{"compound": "Au1 O2 Sc1", "space_group": "P6₃/mmc", "method": "AM05", "V/N [A^3/atom]": 13.6}
{"compound": "Cu1 F6 K2 Mn1", "space_group": "P4/m", "method": "r2SCAN+U", "remark": "the magnetic order is undecided", "site magnetic moment (max.) [μB]": 4.12, "magnetization [T]": 0.34, "magnitude of the spin polarization at the Fermi level [%]": 100, "min(E_non-FM) − EFM [meV per magnetic atom]": -41}
{"compound": "wurtz-kesterite Ag₂ZnSiS₄", "method": "DFT (r2SCAN)", "total magnetic moment per atom [Bohr magnetons per atom]": 0.00}
{"compound": "CuScO₂ (dopant: Mg, doping density: 10^20.7/cm³, growth: 1100 °C at anion share 0.75 and Cu share 1)", "method": "HSE06 defect energies in mass-action equilibrium", "decimal logarithm of the hole number density per cubic centimetre": 20.03, "log₁₀ solid solubility (cm⁻³)": 20.21, "supersaturation of the dopant [eV]": 0.250}
{"compound": "BaSrZnN2", "space_group": "P4/mmm", "method": "hybrid DFT (HSE06)", "calculated Eg^dir [eV]": 1.32, "calculated band gap with SOC [eV]": 1.19}
{"compound": "Fe2 Mn1 O6 Tc1", "space_group": "Pc", "method": "r2SCAN+U", "V/N [A^3/atom]": 10.6}
{"compound": "NiSeO₃ (nickel selenite)", "space_group": "Pnma", "method": "r2SCAN+U", "max. AM spin splitting [eV]": 0.13, "average AM spin splitting [eV]": 0.022, "energy of the lowest non-altermagnetic order relative to the lowest altermagnetic order [meV per magnetic atom]": 3.0}
{"compound": "Ir2 S3 Sb1", "space_group": "P2₁", "method": "r2SCAN+rVV10", "mass density [g cm⁻³]": 9.78, "energy above the convex hull of competing phases [meV atom⁻¹]": 92, "E_coh [eV/atom]": 5.01, "DOS at EF [per eV per atom]": 0.41}
{"compound": "C4 Si3 Ti1", "space_group": "P-4m2", "system": "(001) plane strained biaxially by +1%", "method": "PET-OMat-S (machine-learned potential)", "strain energy per atom [meV atom⁻¹]": 2.372, "mean in-plane normal stress in the tension-positive convention [GPa]": 3.347}
{"compound": "Al3 Ga1 O8 Zn2", "space_group": "Cm", "system": "+2% uniaxial deformation along [010]", "method": "MACE-MPA-0 (machine-learned potential)", "V/N [A^3/atom]": 10.4}
{"compound": "C2 Co1 Th2 Y3", "space_group": "Pmmm", "method": "PBEsol, fully quasi-harmonic", "full-QHA αV/3 at 300 K (PBEsol) [ppm/K]": 7.5}
{"compound": "Al3 As2 Ga1 Sb2", "space_group": "P-4m2", "method": "PET-OMat-S (machine-learned potential)", "bulk modulus K [GPa]": 56}